Simulation summary

According to r²SCAN+U, K2MnC2O6 in R-3m, no. 166 has a hole mass (in the ab plane) of 1.5 m_e and a hole mass (along c) of 8.8 m_e.
At the r2SCAN level, Y$_{2}$DyNa$_{3}$S$_{6}$ in C2/m, No. 12 shows a hole mass (along b) of 0.88 m_e, a hole mass (along a) of 0.88 m_e and a hole mass (normal to the ab plane) of 2.2 m_e.
According to r2SCAN, SnTi$_{2}$O$_{6}$ in P$\bar{3}$1m, No. 162 has a hole mass (in the ab plane) of 6.7 m_e and a hole mass (along c) of 0.65 m_e.
At the r2SCAN level, ordered NaIn$_{0.75}$Ga$_{0.25}$O$_{2}$ in R$\bar{3}$m, No. 166 shows a hole mass (in the ab plane) of 2.5 m_e.
According to r2SCAN, PbBiO$_{5}$P in P$\bar{1}$, No. 2 has a hole mass (at 19° from [1−1−1]) of 1.8 m_e, a hole mass (at 19° from c) of 4.4 m_e and a hole mass (at 22° from [111]) of 8.5 m_e.
At the r2SCAN level, AcTlTeO$_{6}$ in P$\bar{3}$1c, No. 163 shows a hole mass (in the ab plane) of 7.5 m_e and a hole mass (along c) of 4.3 m_e.
At the r²SCAN+rVV10 level, C$_{15}$H$_{11}$BrN$_{2}$O in P$\bar{1}$, No. 2 shows a hole mass (at 19° from the normal to the ac plane) of 2.6 m_e, a hole mass (at 20° from [11−1]) of 13 m_e and a hole mass (at 12° from [101]) of 22 m_e.
According to r²SCAN+U+rVV10, TlCrCl3 in Pnma has a hole mass (along b) of 1.6 m_e.
At the r2SCAN level, K2BaPuF8 in I-4m2 shows a hole mass (along c) of 27 m_e.
According to r²SCAN+rVV10, AuAgRb$_{4}$Sb$_{2}$ in C2/m, No. 12 has a hole mass (at 13° from the normal to the bc plane) of 1.9 m_e, a hole mass (at 13° from c) of 3.1 m_e and a hole mass (along b) of 6.1 m_e.
At the r2SCAN level, PtScF6 in P-1 shows a hole mass (at 20° from b) of 10 m_e and a hole mass (at 10° from c) of 38 m_e.
According to r²SCAN+rVV10, Ca$_{2}$PoI$_{2}$ in P$\bar{3}$m1, No. 164 has a hole mass (in the ab plane) of 0.64 m_e and a hole mass (along c) of 28 m_e.
At the r²SCAN+rVV10 level, GaNaCs$_{2}$Cl$_{6}$ in P$\bar{3}$m1, No. 164 shows a hole mass (in the ab plane) of 2.4 m_e and a hole mass (along c) of 7.3 m_e.
According to r2SCAN, magnetoplumbite-type lead hexaaluminate has a hole mass (in the ab plane) of 1.5 m_e.
According to r²SCAN+rVV10, C40H24F4N2O8Rh2 in P-1 has a hole mass (along a) of 0.63 m_e.
According to r²SCAN+U+rVV10, TlMnCl3 in Pnma has a hole mass (along b) of 2.2 m_e, a hole mass (along a) of 15 m_e and a hole mass (along c) of 16 m_e.
According to r²SCAN+rVV10, UAg$_{2}$Cs$_{2}$S$_{4}$ in C2/m, No. 12 has a hole mass (along b) of 0.99 m_e and a hole mass (at 2° from a) of 8.2 m_e.
At the r2SCAN level, sodium niobium oxide (NaNbO$_{3}$) in Pmn2$_{1}$, No. 31 shows a hole mass (along a) of 2.4 m_e, a hole mass (along c) of 4.6 m_e and a hole mass (along b) of 4.7 m_e.
According to r²SCAN+rVV10, CdZnSe2 in P-4m2 has a hole mass (in the ab plane) of 0.57 m_e and a hole mass (along c) of 0.73 m_e.
According to r2SCAN, RhFrH$_{4}$ in C2/c, No. 15 has a hole mass (along c) of 0.57 m_e and a hole mass (normal to the bc plane) of 41 m_e.
At the r2SCAN level, NbScSr$_{2}$O$_{6}$ in C2/m, No. 12 shows a hole mass (along b) of 1.7 m_e, a hole mass (along c) of 1.7 m_e and a hole mass (normal to the bc plane) of 7.1 m_e.
At the r2SCAN level, FrNO2 in P3121 shows a hole mass (in the ab plane) of 5.6 m_e and a hole mass (along c) of 4.5 m_e.
At the r2SCAN level, La3As2O7Cl in P42/mnm shows a hole mass (in the ab plane) of 0.94 m_e and a hole mass (along c) of 4.0 m_e.
According to r2SCAN, Hf$_{4}$GdLa$_{3}$O$_{14}$ in R$\bar{3}$m, No. 166 has a hole mass (in the ab plane) of 1.6 m_e and a hole mass (along c) of 1.7 m_e.